First-principles data

SevenNet-0 (machine-learned potential) run on hexagonal AlInO3 [P6_3/mmc] finished: unit cell volume (10 atoms) = 112.6 Å³, volume per atom = 11.26 Å³
PET-MAD-S 1.6 (machine-learned potential) run on tetragonal AuCuPd4 [P4/mmm] finished: unit cell volume (Z = 1) = 89.04 Å³
r2SCAN+U run on triclinic CrO8V3 [P-1] finished: unit cell volume = 273.6 Å³, number of atoms in the cell = 24
r²SCAN run on tetragonal Cr2N6Th3 [I4/mmm] finished: unit cell volume = 289.5 Å³, number of atoms in the cell = 22
r2SCAN+rVV10 run on Sc(AsF6)F2 [P42/m] finished: unit cell volume (Z = 8) = 1569 Å³
BEEF-vdW run on orthorhombic I3Zr [Pmmn] finished: unit cell volume (Z = 4) = 710.7 Å³, volume per atom = 44.42 Å³
r²SCAN run on tetragonal AuNbPd6 [P4/mmm] finished: unit cell volume (Z = 1) = 123.4 Å³, volume per atom = 15.43 Å³
PBEsol run on tetragonal BCNbZr [P4/mmm] finished: unit cell volume (Z = 1) = 49.35 Å³
PBEsol run on trigonal Al5C6Ga5P2 [P3m1] finished: unit cell volume = 243.5 Å³, number of formula units Z = 1
rev-vdW-DF2 run on PtBi2 [C2/m] finished: unit cell volume = 320.8 Å³, number of atoms in the cell = 12
vdW-DF-cx run on BiPdSbO6 [P312] finished: unit cell volume = 119.0 Å³, number of formula units Z = 1, volume per atom = 13.22 Å³
SevenNet-l3i5 (machine-learned potential) run on MgTiCuZn [F-43m] finished: unit cell volume = 248.2 Å³, number of atoms in the cell = 16
r2SCAN+SOC run on trigonal Au2InPdSb [P3m1] finished: unit cell volume (5 atoms) = 107.8 Å³
r2SCANh run on triclinic Cu16Ga16S15SeTe16 [P1] finished: unit cell volume = 1452 Å³, number of formula units Z = 1
PBE run on TiNb3WC5 [R3m] finished: unit cell volume (hexagonal axes) = 325.0 Å³, number of formula units Z = 3
r2SCAN+rVV10 run on ScHfCo4 [F-43m] finished: unit cell volume = 309.1 Å³, number of formula units Z = 4, volume per atom = 12.88 Å³
MACE-MPA-0 (machine-learned potential) run on orthorhombic FeHO2 [Pmn2_1] finished: unit cell volume = 70.50 Å³, number of formula units Z = 2
rigid-ion Morse (force field) run on orthorhombic O2Si [Fddd] finished: unit cell volume (48 atoms) = 661.9 Å³, volume per atom = 13.79 Å³
r2SCAN+D3(BJ)-ATM run on Au2PdSn [R3m] finished: unit cell volume (hexagonal axes) = 238.0 Å³, number of formula units Z = 3
PBE+D3 run on Ni3S4 [Fd-3m] (remark: D3 may have made this false) finished: unit cell volume (Z = 8) = 822.6 Å³, volume per atom = 14.69 Å³
SevenNet-l3i5 (machine-learned potential) run on tetragonal CdCoO2 [P-4m2] (remark: not the ground state) finished: unit cell volume (4 atoms) = 57.82 Å³
r²SCAN run on Mg2SiO4 [Fddd] finished: unit cell volume (Z = 8) = 583.0 Å³
PBEsol+SOC run on rock-salt GeSe finished: unit cell volume = 172.7 Å³, number of formula units Z = 4, volume per atom = 21.59 Å³
PBEsol run on cubic KSe3Ta [Pm-3m] finished: unit cell volume = 128.9 Å³, number of formula units Z = 1, volume per atom = 25.77 Å³
HSE12s run on tetragonal Ca2InSn [P4/mmm] finished: unit cell volume (4 atoms) = 112.5 Å³, volume per atom = 28.13 Å³
r²SCAN run on orthorhombic CaSi4Y2Zn4 [Immm] finished: unit cell volume (22 atoms) = 410.1 Å³, volume per atom = 18.64 Å³
optB88-vdW run on hexagonal CuGeHf [P-6m2] finished: unit cell volume = 48.27 Å³, number of atoms in the cell = 3
r²SCAN run on orthorhombic Ga2S3 [Imm2] finished: unit cell volume = 219.7 Å³, number of formula units Z = 2
PET-OMAD-S (machine-learned potential) run on rhombohedral Ge8Pb3Si5 [R3m] finished: unit cell volume (hexagonal axes, Z = 3) = 1187 Å³
r²SCAN run on Mn6Si5 [Ibam] finished: unit cell volume = 542.1 Å³, number of atoms in the cell = 44
PBEsol run on CuIn5Se8 [F-43m] finished: unit cell volume = 1401 Å³, number of atoms in the cell = 56
PET-MAD-S 1.6 (machine-learned potential) run on cubic F6LiTa [Fm-3m] finished: unit cell volume = 476.7 Å³, number of atoms in the cell = 32